With SevenNet-l3i5+D3(BJ) (machine-learned potential), we obtain for MgHgZnSe3 (space group Imm2) a lowest optical phonon at the zone centre (negative if imaginary) of 29.06 cm⁻¹.

With r2SCAN meta-GGA, we obtain for tetragonal ZnCdMg30O32 (space group #123) a mean phonon frequency (Mg) of 345 cm-1, a mean phonon frequency (Cd) of 170 cm-1, a mean phonon frequency (Zn) of 191 cm-1 and a mean phonon frequency (O) of 441 cm-1.

With DFT (PBEsol), we obtain for SrRh3Sb2 (space group C2/m) a formation energy of -0.60 eV/atom.

With DFT (PBEsol), we obtain for LaRh2Li4 (space group I4/mmm) a volume of 15.6 Å³/atom.